DFT results

monoclinic K2Bi3Te6 in #12 / r2SCAN meta-GGA / net moment: 0.00 μB/formula unit
Ga2Te3 in Cmcm / r²SCAN+rVV10 / net magnetic moment: 0.00 μB per formula unit
rhombohedral Ti2CO in #166 / r2SCAN meta-GGA / M_tot per f.u.: 0.00 Bohr magnetons
cubic Cs2AgEuCl6 in #225 / r²SCAN+rVV10 / magnetic moment: 6.0 μB per formula unit
orthorhombic ScSeS in #62 / r²SCAN+rVV10 / total spin moment per formula unit: 0.00 μB
rhombohedral Mg2ScTaO6 in #146 / HSE06 hybrid DFT / total spin moment: 0.00 μB per formula unit
trigonal Ba3CaIr2O9 in #164 / r2SCAN meta-GGA (remark: the magnetic order is undecided) / magnetic moment per formula unit: 4.00 μB
rhombohedral TiSi6(BH4)4F24 in #146 / r²SCAN+rVV10 / magnetic moment per formula unit: 0.00 μB
triclinic Ca4IrIn in #2 / r2SCAN meta-GGA / total magnetic moment per formula unit: 0.00 μB
KCu2VS4 in Ama2 / r2SCAN meta-GGA / total spin moment: 0.00 μB per formula unit
orthorhombic SrMn2O3 in #65 / LDA+U (remark: another spin order may be lower) / magnetic moment: 8.88 μB per formula unit
tetragonal Co2ZnSi in #123 / DFT (PBEsol) / total magnetic moment: 0.00 μB/formula unit
rhombohedral MgGe(BO3)2 in #148 / HSE06 hybrid DFT / magnetic moment per formula unit: 0.00 μB
SrAs2O6 in P-31m / r2SCAN meta-GGA / magnetic moment per formula unit: 0.00 μB
Tl2ZrSnS4 in C2/c / r²SCAN+rVV10 / net moment per formula unit: 0.00 μB
tetragonal CoPd2Al3 in #123 / HSE06 hybrid DFT (remark: doubtful: it relaxed to a cell whose proportions differ from the given one's by over 8%; other calculations of this phase find no net moment) / total spin moment: 1.47 μB per formula unit